First-principles data

DFT (r2SCAN) predicts that orthorhombic BPtRh (space group Fdd2) has an electrons per atom (filled shells, Rh 4d) of 8.2, a band centre from the Fermi level (filled shells, Rh 4d) of -3.19 eV, an electrons per atom (filled shells, Pt 5d) of 8.9, a band centre from the Fermi level (filled shells, Pt 5d) of -3.64 eV, an electrons per atom (filled shells, B 2p) of 2.4 and a band centre from the Fermi level (filled shells, B 2p) of -4.98 eV.